First-principles data

Within MACE-MPA-0 (machine-learned potential), In$_{2}$GaAs$_{3}$ (space group Cm) is found to have a cell volume V (Z = 4) of 666.7 Å³ and a volume per atom of 27.78 Å³.

beta-Co was studied in DFT (PBEsol), where its unit-cell volume equals 41.65 Å³ and its number of atoms in the cell equals 4.

Zn$_{3}$Ge (space group P6$_{3}$/mmc) was studied in DFT (PBEsol), where its conventional cell volume equals 125.5 Å³ and its number of formula units Z equals 2.

Within DFT (PBE), CsCl-type RhIn is found to have a unit cell volume of 33.94 Å³ and a number of formula units Z of 1.